1. TiFe2Sr3O9 (space group P-3m1): r2SCAN+U solar absorptance α_s (opaque) 72 %, luminous transmittance of a 10 nm thick film 75 %, hyperbolic spectral bandwidth Δ(ħω) 0.00 eV, mean interband ε″ (800–2500 nm) 8.6
2. HfCu2Li2Te4 (space group C2/m): r2SCAN+rVV10 solar absorptance α_s (opaque) 66 %, luminous transmittance of a 10 nm thick film 42 %, hyperbolic spectral bandwidth Δ(ħω) 0.08 eV, mean interband ε″ (800–2500 nm) 3.1
3. Sc4GaCBi (space group Cmcm): DFT-r2SCAN solar absorptance α_s (opaque) 52 %, luminous transmittance of a 10 nm thick film 33 %, hyperbolic spectral bandwidth Δ(ħω) 0.00 eV, mean interband ε″ (800–2500 nm) 24
4. TiS5 (space group Cmcm): r2SCAN+rVV10 solar absorptance α_s (opaque) 60 %, luminous transmittance of a 10 nm thick film 34 %, hyperbolic spectral bandwidth Δ(ħω) 0.00 eV, mean interband ε″ (800–2500 nm) 13
5. SnTiNiSe3 (space group P2_1/m): r2SCAN+rVV10 solar absorptance α_s (opaque) 56 %, luminous transmittance of a 10 nm thick film 33 %, hyperbolic spectral bandwidth Δ(ħω) 0.00 eV, mean interband ε″ (800–2500 nm) 16
6. ZrPdSn (space group Pnma): DFT-r2SCAN solar absorptance α_s (opaque) 46 %, luminous transmittance of a 10 nm thick film 25 %, hyperbolic spectral bandwidth Δ(ħω) 0.00 eV, mean interband ε″ (800–2500 nm) 36
7. Sb4Te2S (space group R-3m): r2SCAN+rVV10 solar absorptance α_s (opaque) 42 %, luminous transmittance of a 10 nm thick film 9 %, hyperbolic spectral bandwidth Δ(ħω) 0.00 eV, mean interband ε″ (800–2500 nm) 20
8. Bi2AlGa (space group I-42d): r2SCAN+rVV10 solar absorptance α_s (opaque) 55 %, luminous transmittance of a 10 nm thick film 34 %, hyperbolic spectral bandwidth Δ(ħω) 0.00 eV, mean interband ε″ (800–2500 nm) 9.9